AuLi7N2 (space group Cmmm)
functional: DFT-r2SCAN
5d orbital population per Au atom (occupied states): 9.9
mean energy of the filled gold 5d states measured from the valence band edge: -3.54 eV
2p orbital population per N atom (occupied states): 4.9
mean energy of the filled nitrogen 2p states measured from the valence band edge: -0.90 eV

Zn6HfSc2 (space group P6/mmm)
functional: DFT-r2SCAN
site-resolved magnetic moment (Sc): 0.10 μB
site-resolved magnetic moment (Hf): 0.22 μB

TiCeO3Cl (space group C2/m)
functional: DFT-HSE06
theoretical smallest direct band-gap energy E_g,dir: 2.64 eV

CoMn3Ti4 (space group Pmmm)
functional: DFT-r2SCAN
reflection dip wavelength λ_dip: 480 nm
dip reflectance: 46 %

Ag4Fe2Sn2Se7S (space group Pm), at 4 GPa
functional: PBEsol+SOC
net magnetic moment μ: 0.0 μB per atom

CsMgScSe3 (space group P21/m)
functional: r2SCAN+rVV10
electron effective mass m*: 1.10 m₀

BiCuNi (space group P4/nmm)
functional: DFT-r2SCAN
imaginary dielectric function ε_2 (interband only) at 0.5 eV: 51
imaginary dielectric function ε_2 (interband only) at 0.75 eV: 40
imaginary dielectric function ε_2 (interband only) at 1 eV: 30
imaginary dielectric function ε_2 (interband only) at 1.25 eV: 26
imaginary dielectric function ε_2 (interband only) at 1.5 eV: 23
imaginary dielectric function ε_2 (interband only) at 2 eV: 23

USr2O2N2 (space group I4/mmm)
functional: DFT-r2SCAN
energy above the convex hull: 30 meV/atom
crystal binding energy relative to isolated atoms: 5.81 eV atom⁻¹
calculated density: 6.77 g/cm3
E_form (SOC): -2.370 eV atom⁻¹

Hf2SeS3 (space group P-3m1), conduction electrons
functional: HSE06 with spin–orbit coupling
S at carrier concentration 1e+18 cm⁻³ and T = 900 K: -683 μV K⁻¹
S at carrier concentration 1e+19 cm⁻³ and T = 900 K: -487 μV K⁻¹
S at carrier concentration 1e+20 cm⁻³ and T = 900 K: -305 μV K⁻¹
S at carrier concentration 1e+21 cm⁻³ and T = 900 K: -167 μV K⁻¹

CuSc3O (space group Cmcm)
functional: MACE-MPA-0 (machine-learned potential)
volume per atom: 16 Å^3/atom

Zn5AgSc6 (space group Cmmm)
functional: DFT-r2SCAN
PDOS(E_F) of scandium 3d orbitals per eV per atom of Sc: 1.11
PDOS(E_F) of silver 4d orbitals per eV per atom of Ag: 0.077
PDOS(E_F) of zinc 3d orbitals per eV per atom of Zn: 0.018

Rh5Sc2B2Si (space group P4/mbm), N-for-B substitution, 1 in 8
functional: DFT-PBEsol
D(E) averaged from about 0.4 eV below to about 0.4 eV above E_F: 0.325 states/eV per atom

GaN covered by Si0.8B0.2O0.76N0.76
functional: r2SCAN with hybrid band edges
remark: a learned potential made the glass
valence-band offset (GaN minus Si0.8B0.2O0.76N0.76): 0.298 eV

HfPu2Na3Se6 (space group C2/m)
functional: r2SCAN+rVV10
Hf-site V_zz: -4.02 ×10²¹ V/m²
η of the EFG at Hf: 0.03
absolute value of the nuclear quadrupole coupling constant of hafnium: 328 MHz
position of the highest-frequency peak in the hafnium NQR spectrum: 70.2 MHz

BaCdGeS4 (space group Fdd2)
functional: DFT-HSE06
theoretical electronic band gap: 3.8 eV
measured: band gap = 2.58 eV (orthorhombic)

molybdenum-tantalum-silicon glass (50 at.% Mo, 18 at.% Ta and 32 at.% Si)
functional: DFT-r2SCAN
remark: a learned potential made the glass; this method failed its lab check
κ_total at 300 K: 4.71 W/mK
electronic contribution to the thermal conductivity at 300 K: 4.17 W/mK
κ_ph at 300 K: 0.54 W/mK

Sc3Rh2Al (space group P4/mmm)
functional: DFT-r2SCAN
N(E_F): 0.44 per eV per atom

stillwellite-type LaSiBO5 (space group P31)
functional: DFT-HSE06
electronic part of the relative permittivity (ε_el): 3.14
index of refraction (n): 1.77
n_max − n_min: 0.017
below-gap reflectance: 0.078
electronic polarizability α_e: 9.18 Å³ per formula unit

Cd2Tl3Cl7 (space group Pbam)
functional: r2SCAN+rVV10
formation energy from the elements: -1.3 eV atom⁻¹

Ta13O33 (space group C2)
functional: DFT-r2SCAN
calculated density: 7.53 g/cm3
decomposition energy ΔE_d (compound minus competing phases): 27 meV/atom
crystal binding energy relative to isolated atoms: 7.32 eV atom⁻¹

Rh5ScCa2Ge2 (space group P4/mbm)
functional: DFT-r2SCAN
ħω_p: 3.50 eV
rms electron group velocity at E_F: 4.95 ×10⁵ m/s
product of resistivity and mean free path: 21.0 ×10⁻¹⁶ Ω m²
ω_p,min: 2.62 eV
maximum plasma frequency: 4.80 eV
best-axis ρλ: 11.4 ×10⁻¹⁶ Ω m²

TiAl2MgO6 (space group R3), -3.6% uniaxial strain along [0001], other dimensions held
functional: DFT-HSE06
theoretical electronic band gap: 5.2 eV

Ag5Cl8 (space group C2/m)
functional: r2SCAN+rVV10
μ_0M: 0.078 T
degree of spin polarisation at the Fermi energy: -34 %

YSb (100) on top of PrOI (001)
functional: r2SCAN+rVV10
closest atomic contact across the interface: 3.85 Å
interface dipole potential step ΔV: 0.36 eV